Simulation summary

Bi8Rh3Y4 (space group P-4m2, No. 115), neutral rhodium antisite on the bismuth site (site 3 of 4), 30 atoms/cell by optB88-vdW → DOS near E_F (about ±0.4 eV) 0.742 states/eV per atom
BiPd15Zn4 (space group P4/mmm, No. 123) by r²SCAN → DOS at the Fermi level (SOC included) 0.84 per eV per atom
Li2Se3Si(010) surface (space group Cmc21, No. 36) by r²SCAN → surface energy 0.31 J/m²
AsCdISr (space group R-3m, No. 166), +2% equibiaxial strain in (0001) by HSE06+D3(BJ) → calculated VBM–CBM gap 1.35 eV
NpSe8Tl4Y3 (space group R-3m, No. 166) by r2SCAN+rVV10 → Tl 6s electron count per atom (filled states) 1.9, VBM-referenced center of mass of the occupied Tl 6s partial DOS -5.07 eV, Tl 6p electron count per atom (filled states) 0.9, Y 4d electron count per atom (filled states) 1.8, Np 6d electron count per atom (filled states) 2.0, Np 5f electron count per atom (filled states) 4.2
BAs (space group F-43m), F migration by the interstitial mechanism, zinc-blende, charge -1 by HSE06 → barrier to long-range migration in three dimensions 0.89 eV
2H-LiNbSe2 by G₀W₀@r2SCAN → G₀W₀ conduction-band complexity factor 5.8, G₀W₀ conduction-band effective mass in the light-mass direction 0.46 m₀, G0W0 electron effective mass along the heaviest direction 0.66 m₀, assured electron Fermi-surface complexity factor N_v*K* at the G₀W₀ level 5.8, assured conduction-band density of states effective mass in the G0W0 approximation 1.87 m₀
MnO4Pu (space group Cmmm, No. 65) by HSE06 → calculated minimum direct energy gap 0.88 eV